Calculated properties

compound	functional	minimum distance across the interface d_min [angstrom]	interfacial dipole [eV]
Cr2AlC (10-10) (P6_3/mmc)/AgCd2GaS4 (010) (Pmn2_1) junction	r²SCAN+rVV10	2.37	-0.514